Simulation summary

r2SCAN predicts that LuTa7O19 [P-6c2] has an elastic shear modulus of 60 GPa and a Young's modulus of 163 GPa.
r2SCAN+U predicts that monoclinic AgMnO$_2$ [#12] has an elastic shear modulus of 36.0 GPa, a Young's modulus of 98.3 GPa, a Poisson's ratio of 0.37, a mass density of 6.42 g/cm³, a K of 109 GPa and an elastic anisotropy (universal index) of 7.3.
r2SCAN gives rhombohedral LiMgF$_3$ [#161] an elastic shear modulus of 50 GPa and a Young's modulus of 125 GPa.
r2SCAN gives triclinic NaYbP$_2$S$_6$ [#2] an elastic shear modulus of 14.4 GPa, a Young's modulus of 36.6 GPa, a Poisson's ratio of 0.27, a mass density of 3.31 g/cm³, a K of 25.8 GPa and an elastic anisotropy (universal index) of 0.54.
r2SCAN gives CaLaCo4B4 [P4/mmm] an elastic shear modulus of 86.3 GPa, a Young's modulus of 210 GPa, a Poisson's ratio of 0.22, a mass density of 5.95 g/cm³, a K of 120 GPa and an elastic anisotropy (universal index) of 0.72.
r2SCAN predicts that cubic YbCr$_2$Al$_{20}$ [#227] has an elastic shear modulus of 59.3 GPa, a Young's modulus of 146 GPa, a Poisson's ratio of 0.23, a mass density of 3.69 g/cm³, a K of 91.3 GPa and an elastic anisotropy (universal index) of 0.04.
r2SCAN+U+rVV10 predicts that FeCrO2F2 [Pmm2] has an elastic shear modulus of 54.5 GPa, a Young's modulus of 133 GPa, a Poisson's ratio of 0.22, a mass density of 4.53 g/cm³, a K of 57.2 GPa and an elastic anisotropy (universal index) of 3.7.
r2SCAN predicts that tetragonal LaRhC [#131] has an elastic shear modulus of 42 GPa and a Young's modulus of 113 GPa.
r2SCAN predicts that tetragonal Y$_4$RuIr$_3$ [#139] has an elastic shear modulus of 51.4 GPa, a Young's modulus of 137 GPa, a Poisson's ratio of 0.33, a mass density of 10.8 g/cm³, a K of 135 GPa and an elastic anisotropy (universal index) of 0.17.
r2SCAN gives monoclinic LiScP$_2$O$_7$ (lithium scandium diphosphate) [#4] an elastic shear modulus of 42.6 GPa, a Young's modulus of 103 GPa, a Poisson's ratio of 0.21, a mass density of 2.72 g/cm³, a K of 50.0 GPa and an elastic anisotropy (universal index) of 1.2.
r2SCAN gives Ca2Ir2ZnIn3 [Cm] an elastic shear modulus of 29.5 GPa, a Young's modulus of 77.5 GPa, a Poisson's ratio of 0.31, a mass density of 8.42 g/cm³, a K of 66.7 GPa and an elastic anisotropy (universal index) of 1.6.
r2SCAN gives tetragonal Ta$_4$MnSi$_3$ [#140] an elastic shear modulus of 110 GPa, a Young's modulus of 280 GPa, a Poisson's ratio of 0.27, a mass density of 11.9 g/cm³, a K of 203 GPa and an elastic anisotropy (universal index) of 0.42.
r2SCAN gives monoclinic KNaTa$_2$Si$_4$O$_{14}$ [#7] an elastic shear modulus of 60 GPa and a Young's modulus of 147 GPa.
r2SCAN+rVV10 gives tetragonal In$_4$SbTe$_3$ [#139] an elastic shear modulus of 23.3 GPa, a Young's modulus of 61.0 GPa, a Poisson's ratio of 0.31, a mass density of 6.89 g/cm³, a K of 52.6 GPa and an elastic anisotropy (universal index) of 0.45.
r2SCAN predicts that orthorhombic ScSn [#63] has an elastic shear modulus of 33 GPa and a Young's modulus of 86 GPa.
r2SCAN predicts that orthorhombic K$_2$Au$_3$ [#71] has an elastic shear modulus of 16.5 GPa, a Young's modulus of 43.5 GPa, a Poisson's ratio of 0.32, a mass density of 8.24 g/cm³, a K of 36.4 GPa and an elastic anisotropy (universal index) of 2.1.
r2SCAN gives orthorhombic Na$_2$MgSiO$_4$ [#33] an elastic shear modulus of 35.0 GPa, a Young's modulus of 91.5 GPa, a Poisson's ratio of 0.31, a mass density of 2.67 g/cm³, a K of 75.9 GPa and an elastic anisotropy (universal index) of 1.0.
r2SCAN gives orthorhombic Zr$_2$Sn [#62] an elastic shear modulus of 52.5 GPa, a Young's modulus of 136 GPa, a Poisson's ratio of 0.30, a mass density of 7.46 g/cm³, a K of 111 GPa and an elastic anisotropy (universal index) of 0.53.
r2SCAN predicts that hexagonal BaPt$_3$In$_2$ [#191] has an elastic shear modulus of 50.3 GPa, a Young's modulus of 131 GPa, a Poisson's ratio of 0.30, a mass density of 12.1 g/cm³, a K of 107 GPa and an elastic anisotropy (universal index) of 0.16.
r2SCAN gives tetragonal MnIr$_3$ [#139] an elastic shear modulus of 168 GPa, a Young's modulus of 422 GPa, a Poisson's ratio of 0.25, a mass density of 18.8 g/cm³, a K of 286 GPa and an elastic anisotropy (universal index) of 0.35.
r2SCAN gives orthorhombic CaAl$_2$SiS$_6$ [#64] an elastic shear modulus of 21 GPa and a Young's modulus of 52 GPa.
r2SCAN+rVV10 predicts that Cd2TeS [P-4m2] has an elastic shear modulus of 14.1 GPa, a Young's modulus of 38.8 GPa, a Poisson's ratio of 0.37, a mass density of 5.40 g/cm³, a K of 51.1 GPa and an elastic anisotropy (universal index) of 0.99.
r2SCAN predicts that HfTiZnN [Cmcm] has an elastic shear modulus of 114 GPa, a Young's modulus of 280 GPa, a Poisson's ratio of 0.22, a mass density of 9.30 g/cm³, a K of 168 GPa and an elastic anisotropy (universal index) of 0.12.
r2SCAN predicts that rhombohedral CuRhF$_6$ [#148] has an elastic shear modulus of 38.2 GPa, a Young's modulus of 93.0 GPa, a Poisson's ratio of 0.22, a mass density of 5.09 g/cm³, a K of 51.8 GPa and an elastic anisotropy (universal index) of 2.0.